We ran r²SCAN+U on Pb₂UF₈ [I4/mmm] and found that its heat of formation is -3.19 eV atom⁻¹.

When Ba₅La [Cm] is calculated with r²SCAN, the heat of formation is 0.04 eV atom⁻¹.

When KBe₂ScF₈ [C2/m] is calculated with r²SCAN, the heat of formation is -3.69 eV atom⁻¹.

We ran r²SCAN-L on ZrCuAg₂ [I-4m2] and found that its heat of formation is 0.03 eV atom⁻¹.